Simulation summary

| Crystal | Symmetry | System | measured | Method | Remark | Result |
|---|---|---|---|---|---|---|
| rhombohedral Ca₃Pt₂ | R-3 | - | - | r2SCAN | - | bulk modulus 52 GPa |
| tetragonal PtCu₉Au₂ | P4/mmm | - | - | r2SCAN | - | plasma frequency 6.18 eV; rms Fermi velocity 9.40 ×10⁵ m/s; resistivity times mean free path 12.8 ×10⁻¹⁶ Ω m²; lowest plasma frequency 6.01 eV; highest plasma frequency 6.26 eV; resistivity times mean free path along best axis 12.4 ×10⁻¹⁶ Ω m² |
| monoclinic Tl₃La₂CeS₆ | C2/m | - | - | r2SCAN+rVV10 | - | electrons per atom (filled shells, Ce 5d) 1.7; electrons per atom (filled shells, Ce 4f) 1.2; band centre from the valence band top (filled shells, Ce 4f) -0.28 eV; electrons per atom (filled shells, S 3p) 4.6; band centre from the valence band top (filled shells, S 3p) -3.08 eV |
| monoclinic C₁₄H₁₆MnN₂O₆ | P2₁/c | - | - | r2SCAN+rVV10 | - | mean Bader charge (N) -1.36 e; mean Bader charge (H) 0.21 e; mean Bader charge (Mn) 1.60 e; mean Bader charge (C) 0.40 e; mean Bader charge (O) -1.29 e |
| orthorhombic NaInTe | Pnma | - | - | r2SCAN | - | volume 31.6 Å³ per atom |
| BaMnS2O8 | R-3 | - | - | HSE06 | - | lattice constant a 4.966 Å; lattice constant c 22.56 Å |
| tetragonal ErB₂C₂ | P4/mbm | (101)-oriented surface, top layer BC, then BC | - | r2SCAN | - | work function 4.05 eV |
| magnesiochromite (MgCr₂O₄) | - | - | density 4.415 g/cm³ (magnesiochromite, X-ray density) | r2SCAN+U | - | density 4.39 g/cm³; energy above competing phases -54 meV/atom |
| Ba2RhH5 | I4mm | - | - | r2SCAN | - | nearest neighbours (Rh–H) 1.68 Å; nearest neighbours (Ba–H) 2.82 Å |
| orthorhombic Cs₂S₂ | Immm | - | density 3.83 g/cm³ | r2SCAN+rVV10 | - | shear modulus 2.6 GPa; Young's modulus 7.4 GPa; Poisson ratio 0.42; density 3.30 g/cm³; hydrostatic bulk modulus 13.9 GPa; universal anisotropy index 6.7 |
| tetragonal SrMgSb₂ | I4/mmm | - | - | r2SCAN+rVV10 | - | colour CIELAB (L*) 55; colour CIELAB (a*) 3; colour CIELAB (b*) -16; colour CIELAB (C*) 16 |
| orthorhombic Sc₂TiO₅ | Pnma | - | - | r2SCAN | - | rms displacement along one axis at 298 K (Sc) 0.087 Å; rms displacement along one axis at 298 K (Ti) 0.069 Å; rms displacement along one axis at 298 K (O) 0.092 Å |
| orthorhombic CsDyCdTe₃ | Cmcm | - | - | r2SCAN+rVV10 shifted to the HSE06 gap | 4f levels left out | theoretical onset above band gap 0.15 eV; onset of direct absorption at 10 per μm 2.94 eV; direct absorption at 589 nm 0.00 per μm; efficiency of an ideal solar cell 0.5 μm thick by direct absorption 13.9 % |
| hexagonal YBr₂F | P6₃/mmc | - | - | r2SCAN+rVV10 | - | nearest neighbours (Y–F) 2.28 Å; nearest neighbours (Y–Br) 2.99 Å |
| tetragonal La₄Si₂O₇Se₃ | I4₁/amd | N_Se, Wyckoff position 4b at (0, 0.25, 0.38) | - | r2SCAN with HSE06 band edges | further charges may be stable | zero phonon line (electron capture at charge 0) 2.66 eV; relaxation energy (electron capture at charge 0) 0.69 eV; mean phonon energy (electron capture at charge 0) 48 meV; lower bound on the Huang Rhys factor (electron capture at charge 0) 14.3; classical barrier to nonradiative capture (electron capture at charge 0) 1.41 eV; emission peak if radiative (electron capture at charge 0) 1.97 eV |
| delafossite CoPdO₂ | - | - | - | r2SCAN+U | - | mean Bader charge (Co) 1.51 e; mean Bader charge (Pd) 0.49 e; mean Bader charge (O) -1.00 e |
| LuNiC2 | P4/nmm | - | - | PET-OMat-S (machine-learned potential) | - | formation energy -0.32 eV per atom |
| In4SiGe3O14 | R-3m | - | - | r2SCAN+D3(BJ)-ATM | doubtful: the cell and its end members may not have kept one structure | energy of mixing from In2Si2O7 and In2Ge2O7 in the Fd-3m structure -0.724 meV/atom |
| tetragonal Ba₁₂TiO₈(O₂)₆ | P-4 | (001)-oriented surface | - | r2SCAN | from the mean of two faces 0.8 eV apart; the crystal distorts in a learned potential | surface semilocal electron affinity 0.43 eV; surface semilocal ionisation energy 2.69 eV |
| orthorhombic Dy₂Co₂Sn | Immm | (001)-oriented surface | - | RPBE | - | adsorption energy of N by RPBE -1.20 eV |
| cubic V₃Fe | Fm-3m | - | - | r2SCAN | - | unscreened plasma energy of free electrons 4.97 eV; lowest plasmon 10.30 eV; sunlight absorbed by an opaque piece 36 %; daylight through a 10 nm film 12 %; mean interband ε2 from 800 to 2500 nm 51 |
| hexagonal CoNb₃S₆ | P6₃22 | - | - | r2SCAN | - | net magnetic moment 0.00 μB per atom |
| cubic Sc₄Sb₃Se | Pm-3m | constrained to the Sc₄As₃Se lattice | - | optB86b-vdW | - | density of states within about 0.2 eV of the Fermi level 0.261 states/eV per atom |
| LaRh2AsP | I4mm | - | - | LDA | - | density of states within about 0.2 eV of the Fermi level 0.710 states/eV per atom |
| hexagonal Zr₃PdPt₂In₃ | P-62m | - | - | r2SCAN | - | field gradient Vzz (Zr) 4.75 ×10²¹ V/m²; field gradient's asymmetry (Zr) 0.58; quadrupole coupling size (Zr) 20.2 MHz; highest NQR line (Zr) 5.73 MHz; field gradient Vzz (Pd) 6.08 ×10²¹ V/m²; field gradient's asymmetry (Pd) 0.00 |
| tetragonal LaCr₂Si₂C | P4/mmm | (101)-oriented surface, top layer a half-occupied layer of CrC, then Si | - | r2SCAN | - | tensile surface stress averaged over directions 0.2 N/m |
| InAlMoO6 | P42nm | at 600 K | - | r2SCAN | - | lattice thermal conductivity within one 100 nm grain (a) 3.6 W/(m K); lattice thermal conductivity within one 100 nm grain (b) 3.6 W/(m K); lattice thermal conductivity within one 100 nm grain (c) 2.8 W/(m K) |
| tetragonal Lu₂OsPd | P4/mmm | - | - | r2SCAN | - | quadrupole coupling size (Pd) 106 MHz; highest NQR line (Pd) 31.9 MHz |
| rhombohedral MgMnTi₂O₆ | R3 | - | - | HSE06 | - | theoretical least direct gap 3.40 eV |
| MnPd4Ag | P-1 | - | - | MACE-MPA-0 (machine-learned potential) | - | formation energy -0.15 eV per atom |
| Na2Ta4O11 | R-3c | - | - | r2SCANh | - | net magnetic moment 0.00 μB per atom |
| LaZn2Al | Cmcm | (001) surface, ending in half a plane of Zn over LaAl | - | r2SCAN | - | work function 3.53 eV |